{"formula": "orthorhombic NbPtAu", "sg": "Cmcm", "xc": "r2SCAN meta-GGA", "enthalpy of formation [eV per atom]": -0.39}
{"formula": "trigonal zinc monosulfide", "sg": "P3m1", "xc": "r2SCAN meta-GGA", "enthalpy of formation [eV per atom]": -1.00, "observed": "ZnS (phase not stated): formation enthalpy -202.9 kJ/mol, or -1.051 eV/atom (298 K)"}
{"formula": "orthorhombic Ag2OF", "sg": "Pbam", "xc": "r2SCAN meta-GGA", "enthalpy of formation [eV per atom]": -0.63}
{"formula": "tetragonal LiPbSb", "sg": "P4/nmm", "xc": "DFT (PBEsol)", "enthalpy of formation [eV per atom]": -0.31}
{"formula": "rhombohedral MgSi8C8", "sg": "R-3m", "xc": "r2SCAN meta-GGA", "enthalpy of formation [eV per atom]": -0.25}
{"formula": "orthorhombic perovskite neodymium gallium oxide", "xc": "vdW-DF-cx", "enthalpy of formation [eV per atom]": -2.79}
{"formula": "tetragonal MnFe2Rh", "sg": "I-4m2", "xc": "r2SCAN meta-GGA", "enthalpy of formation [eV per atom]": -0.07}
{"formula": "tetragonal B2AsP", "sg": "I-42d", "xc": "r2SCAN meta-GGA", "enthalpy of formation [eV per atom]": -0.29}